Computed values

With r2SCAN meta-GGA, we obtain for vanadium rhodium germanide (V2Rh3Ge) (Cmmm) a V 3d projected DOS at the Fermi level (states/eV per V atom) of 0.80, a Rh 4d projected DOS at the Fermi level (states/eV per Rh atom) of 0.27, a Ge 4s projected DOS at the Fermi level (states/eV per Ge atom) of 0.029 and a Ge 4p projected DOS at the Fermi level (states/eV per Ge atom) of 0.087. Calculations on Zr2TiNi2Pd2As4 (Pm) with r2SCAN meta-GGA yield a Zr 4d projected DOS at the Fermi level (states/eV per Zr atom) of 0.27, a Ti 3d projected DOS at the Fermi level (states/eV per Ti atom) of 0.41, a Ni 3d projected DOS at the Fermi level (states/eV per Ni atom) of 0.19, a Pd 4d projected DOS at the Fermi level (states/eV per Pd atom) of 0.072, an As 4s projected DOS at the Fermi level (states/eV per As atom) of 0.004 and an As 4p projected DOS at the Fermi level (states/eV per As atom) of 0.066. Calculations on the Sr-Ca-Mg compound SrCaMg4 (F-43m) with r2SCAN meta-GGA yield a Sr 4d projected DOS at the Fermi level (states/eV per Sr atom) of 1.18 and a Ca 3d projected DOS at the Fermi level (states/eV per Ca atom) of 0.90. With r2SCAN+rVV10, we obtain for La4YS7 (Cm) a La 5d projected DOS at the Fermi level (states/eV per La atom) of 0.27, a La 4f projected DOS at the Fermi level (states/eV per La atom) of 0.046, an Y 4d projected DOS at the Fermi level (states/eV per Y atom) of 0.25 and a S 3p projected DOS at the Fermi level (states/eV per S atom) of 0.016. Calculations on the Ni-Ir-Cu compound NiIrCu (Cmcm) with r2SCAN meta-GGA yield a Ni 3d projected DOS at the Fermi level (states/eV per Ni atom) of 1.06, an Ir 5d projected DOS at the Fermi level (states/eV per Ir atom) of 1.14 and a Cu 3d projected DOS at the Fermi level (states/eV per Cu atom) of 0.22. Calculations on the Zr-Co-Zn compound ZrCoZn2 (Cmcm) with r2SCAN meta-GGA yield a Zr 4d projected DOS at the Fermi level (states/eV per Zr atom) of 1.20, a Co 3d projected DOS at the Fermi level (states/eV per Co atom) of 0.84 and a Zn 3d projected DOS at the Fermi level (states/eV per Zn atom) of 0.020. With r2SCAN meta-GGA, we obtain for hafnium titanium indium nitride (Hf4Ti2In3N3) (C2/c) a Hf 5d projected DOS at the Fermi level (states/eV per Hf atom) of 0.51, a Ti 3d projected DOS at the Fermi level (states/eV per Ti atom) of 1.03, an In 5s projected DOS at the Fermi level (states/eV per In atom) of 0.012, an In 5p projected DOS at the Fermi level (states/eV per In atom) of 0.16 and a N 2p projected DOS at the Fermi level (states/eV per N atom) of 0.049. Calculations on ZrPdGa2 (Pnma) with r2SCAN meta-GGA yield a Zr 4d projected DOS at the Fermi level (states/eV per Zr atom) of 0.36, a Pd 4d projected DOS at the Fermi level (states/eV per Pd atom) of 0.051, a Ga 4s projected DOS at the Fermi level (states/eV per Ga atom) of 0.008 and a Ga 4p projected DOS at the Fermi level (states/eV per Ga atom) of 0.054.